Computed values

SrY2Ga2O7 (space group I4/mmm) / a fit to the RPA's screening (on r2SCAN's bands) / reciprocal screening length: 1.46 Å⁻¹
Zn8(NH2)3(OH)2F11 (space group P1) / a fit to the RPA's screening (on r2SCAN's bands) / reciprocal screening length: 1.36 Å⁻¹